Computed values

monoclinic Al4 Fe2 O12 Zn3 (C2/m)
functional: r2SCAN+U
bulk over shear modulus: 2.06
longitudinal sound speed: 8.24 km/s
transverse sound speed: 4.47 km/s
mean sound speed: 4.99 km/s
Debye temperature: 692 K
minimum lattice thermal conductivity: 2.1 W/(m K)

BaIn3Bi2 (C2/m)
functional: r2SCAN+rVV10
remark: metallic, and in good metals electrons carry most of the heat
bulk over shear modulus: 2.36
longitudinal sound speed: 2.55 km/s
transverse sound speed: 1.33 km/s
mean sound speed: 1.48 km/s
Debye temperature: 139 K
minimum lattice thermal conductivity: 0.29 W/(m K)